With r2SCAN, we obtain for Al₃GaN₅Y (Imm2, #44) (ε_biax = +1% in the (100) plane) an a of 3.211 Å, a length of lattice vector b of 3.261 Å, a unit-cell edge length c of 23.14 Å, a mass per unit volume of 4.242 g/cm3, an avg. NN distance r_NN of 1.958 Å and a shortest center-to-vertex distance in the Y coordination polyhedron of 2.213 Å.

With r2SCAN+rVV10, we obtain for a (110)-oriented surface of As₄Ga₂Sr₃ (C2/c, #15) (terminated by a half layer of Sr, with As beneath) a specific surface energy of 0.80 J/m2.

With r2SCAN + spin-orbit coupling, we obtain for Sr6PN2I3 (C2/m) a SOC-induced valence-band spin splitting of 0.00 meV, an α (VB spin splitting) of 0.00 eV Å, a magnitude of the conduction-band spin splitting of 0.00 meV and a spin-splitting coefficient α_CB of 0.00 eV Å.

With BEEF-vdW, on RPBE's structures, we obtain for a (110)-oriented surface of Co₉Si₄Sm (I4/mcm, #140) an energy of adsorption E_ad of hydrogen at the BEEF-vdW level of -0.71 eV, an energy of adsorption E_ad of sulfur at the BEEF-vdW level of -2.64 eV and a BEEF-vdW adsorption energy difference (H minus S) of 1.93 eV.

Calculations on amorphous Ta76Co13W11 with r2SCAN (remark: a learned potential made the glass) yield a dens. of 15.9 g/cm3.

Calculations on a (100)-oriented surface of AuCsS (Cmcm, #63) (thickness t = 10.4 Å) with HSE06 yield a VBM depth below vacuum of 4.43 eV.

With r2SCAN, we obtain for AlAu₆La (P4/mmm, #123) a C11 of 116 GPa, a C12 of 108 GPa, a C13 of 97.5 GPa, a C33 of 164 GPa, a C44 of 28.8 GPa and a C66 of 14.0 GPa.

With HSE06, we obtain for the complex formed by substitutional phosphorus and a monovacancy in diamond cubic silicon (remark: shallow levels aren't counted) a maximum stable charge of 1 e and a lowest stable charge state q_min of -1 e.

Calculations on palladium disulfide (C2/m, #12) with HSE06 + spin-orbit coupling yield a 600 K thermoelectric power (TEP) without doping of -144 μV K⁻¹ and a 900 K thermoelectric power (TEP) without doping of -118 μV K⁻¹.

Calculations on Hf3AlN (Cmcm) with OFR2 yield a mean density of states in a window of roughly ±0.4 eV centred on E_F of 0.498 states/eV per atom.

With r2SCAN, we obtain for CaLaSbTe (R3m, #160) a mass per unit volume of 5.175 g/cm3, an avg. NN distance r_NN of 3.217 Å, an a of 4.613 Å, a unit-cell edge length c of 22.37 Å and an average Sb-site bond length (6 nearest neighbors) of 3.199 Å.

With PBEsol, we obtain for Mo₅Rh₂Ta (P4̄m2, #115) a lowest optical-branch frequency at the BZ center (negative for an imaginary mode) of 78.14 1/cm.

With r2SCAN+rVV10, we obtain for HfSi₂ (010) [Cmcm] with a Mn₂Au (001) [I4/mmm] overlayer a work of separation per unit area of 3.32 J/m2, a shortest nearest-neighbour distance across the interface of 2.33 Å and a contact potential across the interface of -1.51 eV.

With r2SCAN + spin-orbit coupling, we obtain for electrons in 6H-zinc sulfide (P6₃mc, #186) a peak thermoelectric power factor per relaxation time at 300 K of 1.7 ×10¹⁰ W/(m K² s) and a peak thermoelectric power factor per relaxation time at 900 K of 9.3 ×10¹⁰ W/(m K² s).

Calculations on HfSc₅ (C2/m, #12) with r2SCAN yield a DOS(E_F) of 1.28 per eV per atom.

With ensemble Monte Carlo (on r2SCAN's valleys corrected by HSE06), we obtain for CaCdSe₂ (P4̄m2, #115) a drop in electron drift velocity from its peak to its value at twice the peak field of 30 %, a peak electron drift velocity of 1.40 10⁷ cm/s, a field E at which electron v_d reaches 90% of v_max of 53 kV/cm, an electron drift mobility in the field direction from Monte Carlo simulation of 260 cm²/(V s), an electric field at peak electron drift velocity of 67 kV/cm and an average electron energy at 100 kV/cm of 0.818 eV.

With HSE06, we obtain for electrons in CuPbTb (P6₃mc, #186) an absolute Seebeck coefficient S(T = 600 K) at doping level N = 1e+18 cm⁻³ of -20 μV K⁻¹, an absolute Seebeck coefficient S(T = 600 K) at doping level N = 1e+19 cm⁻³ of -20 μV K⁻¹, an absolute Seebeck coefficient S(T = 600 K) at doping level N = 1e+20 cm⁻³ of -21 μV K⁻¹ and an absolute Seebeck coefficient S(T = 600 K) at doping level N = 1e+21 cm⁻³ of -23 μV K⁻¹.

With r2SCAN, we obtain for EuV2PoO8 (I-4m2) (remark: One compound that might be among its lowest competing phases, V2Po4O9 (structure by analogy, space group Pnma, with 120 atoms in its primitive cell), went uncalculated, so the energy above the hull may be too low) an E_hull of 11 meV per atom.

With r2SCAN+rVV10, we obtain for the (01-11) surface of HgGeTe (P3m1) (ending in HgGe over Te and, on the other side, ending in Te over HgGe) an average surface energy of 0.37 J/m2 and an average tensile surface stress (τ_11 + τ_22)/2 of -0.2 N/m.

With optB86b-vdW, we obtain for Hg substituting for Al (site 1 of 2) in CuAl3 (I4/mmm) (1 in 24) a mean density of states in a window of roughly ±0.4 eV centred on E_F of 0.360 states/eV per atom.

Calculations on CsRb2As (P63/mmc) with r2SCAN+rVV10 yield an E_hull of 40 meV per atom, a cohesion energy of 1.78 eV per atom and a mass per unit volume of 3.57 g/cm3.

Calculations on nickel at the tantalum position in beta-tantalum oxynitride with HSE06 (remark: further charges may be stable) yield a (3+/2+) defect level above the top of the valence band of 0.56 eV, a (3+/2+) defect level below the bottom of the conduction band of 2.59 eV, a (2+/+) defect level above the top of the valence band of 1.31 eV, a (2+/+) defect level below the bottom of the conduction band of 1.84 eV, a (+/2-) defect level above the top of the valence band of 1.55 eV and a (+/2-) defect level below the bottom of the conduction band of 1.60 eV.

Calculations on As₄Ca₂HfZr (P2/m, #10) with r2SCAN yield a bulk modulus B of 78 GPa.

Calculations on holes in calcium oxalate (Pmna, #53) with HSE06 + spin-orbit coupling (remark: The holes are so heavy that they may hop rather than move in bands, which the calculation assumes) yield an absolute Seebeck coefficient S(T = 900 K) at doping level N = 1e+18 cm⁻³ of 792 μV K⁻¹, an absolute Seebeck coefficient S(T = 900 K) at doping level N = 1e+19 cm⁻³ of 594 μV K⁻¹, an absolute Seebeck coefficient S(T = 900 K) at doping level N = 1e+20 cm⁻³ of 395 μV K⁻¹ and an absolute Seebeck coefficient S(T = 900 K) at doping level N = 1e+21 cm⁻³ of 191 μV K⁻¹.

Calculations on F₉Se₂Tl (P1̄, #2) with r2SCAN+rVV10 yield an electron occupation of the 2p subshell per fluorine atom of 5.4 and a F 2p-band center vs. VBM (occupied states) of -3.31 eV.

Calculations on Cl₆Hg₃Te₂U (P2₁/c, #14) with r2SCAN+rVV10 yield a C46 of -4.5 GPa.

Calculations on Bi₂RuSc₆ (P6̄2m, #189) with r2SCAN yield an electron occupation of the 3d subshell per scandium atom of 1.8, a DOS-weighted average of E − E_F over occupied Sc 3d states of -1.65 eV, an electron occupation of the 4d subshell per ruthenium atom of 7.5, a DOS-weighted average of E − E_F over occupied Ru 4d states of -2.43 eV, an electron occupation of the 6s subshell per bismuth atom of 1.7 and a DOS-weighted average of E − E_F over occupied Bi 6s states of -11.58 eV.

With PBEsol, we obtain for a (010)-oriented surface of La₆NS₂Se₃ (C2/m, #12) (thickness t = 18.4 Å) a mean density of states in a window of roughly ±0.2 eV centred on E_F of 0.503 states/eV per atom.

Calculations on Nb₇Ti (I4/mmm, #139) with HSEsol yield a mean density of states in a window of roughly ±0.2 eV centred on E_F of 1.266 states/eV per atom, an elastic stiffness c13 of 144.7 GPa, an elastic stiffness c33 of 248.9 GPa, a Voigt-Reuss-Hill Poisson ratio ν_VRH of 0.437, a polycrystalline longitudinal sound velocity of 5.016 km s⁻¹ and a S-wave velocity of the polycrystalline material of 1.673 km s⁻¹.

Calculations on F₁₁GdZr₂ (Ibam, #72) with r2SCAN yield a calculated band gap E_g of 6.41 eV.

With r2SCAN, we obtain for Ir₃Mn (Pmm2, #25) a size of the spin moment per manganese atom with spin-orbit interaction included of 3.55 Bohr magnetons.

With r2SCAN, we obtain for a (101̄2)-oriented surface of LiO₂Ta (P6₃/mmc, #194) (O-terminated, with Ta beneath) a specific surface energy of 2.09 J/m2.